Lu4(CN2)3Cl6 [No. 5]
functional: PBE
crystallographic density Dx: 3.95 g/cc
energy above the convex hull of competing phases: 6 meV atom⁻¹
cohesive energy per atom: 5.64 eV per atom

Na4ZnO3 [C2/m]
functional: r2SCAN
crystallographic density Dx: 3.06 g/cc
energy above the convex hull of competing phases: 65 meV atom⁻¹
cohesive energy per atom: 3.21 eV per atom

EuBiO2Br2 [No. 99]
functional: r2SCAN+rVV10
crystallographic density Dx: 7.49 g/cc
energy above the convex hull of competing phases: 2 meV atom⁻¹
cohesive energy per atom: 4.29 eV per atom
electronic DOS g(EF): 0.42 per eV per atom

LiMnSb [No. 129]
functional: r2SCAN+rVV10
crystallographic density Dx: 4.94 g/cc
energy above the convex hull of competing phases: -63 meV atom⁻¹
cohesive energy per atom: 3.12 eV per atom

tetraphosphorus tetrasulfide (P4S4) [No. 4]
functional: r2SCAN+D4
crystallographic density Dx: 2.12 g/cc
experimental value: P4S4 (α, C2/c): density 2.26 g/cm³

NbVO4 [No. 109]
functional: r2SCAN+rVV10
crystallographic density Dx: 5.26 g/cc
energy above the convex hull of competing phases: -30 meV atom⁻¹
cohesive energy per atom: 6.72 eV per atom

sphalerite (zinc sulfide), -1.5% equibiaxial strain in (001)
functional: PBEsol
crystallographic density Dx: 4.258 g/cc
mean nearest-neighbour distance: 2.311 Å
shortest S–X distance (X in the first shell): 2.311 Å
longest S bond length in the first coordination shell: 2.311 Å
relative change in the (001) interplanar spacing: 1.803 %
experimental value: unstrained ZnS (sphalerite, F-43m): density 4.102 g/cm³ (293 K)

Na2MnSiO4 [Pc]
functional: r2SCAN
crystallographic density Dx: 3.08 g/cc
energy above the convex hull of competing phases: -6 meV atom⁻¹
cohesive energy per atom: 5.07 eV per atom

PbSb2O6-type SrSb2O6 [P-31m]
functional: r2SCAN
crystallographic density Dx: 5.42 g/cc
cohesive energy per atom: 4.74 eV per atom

Ba3(O2)2I2 [No. 15]
functional: r2SCAN+rVV10
crystallographic density Dx: 5.35 g/cc
energy above the convex hull of competing phases: 273 meV atom⁻¹
cohesive energy per atom: 4.40 eV per atom

Pb2PoSe [No. 166]
functional: r2SCAN+rVV10
crystallographic density Dx: 9.00 g/cc
energy above the convex hull of competing phases: 19 meV atom⁻¹
cohesive energy per atom: 3.32 eV per atom

Cr2CoH5 [No. 107]
functional: r2SCAN
crystallographic density Dx: 4.85 g/cc
energy above the convex hull of competing phases: 56 meV atom⁻¹
cohesive energy per atom: 2.87 eV per atom
electronic DOS g(EF): 0.21 per eV per atom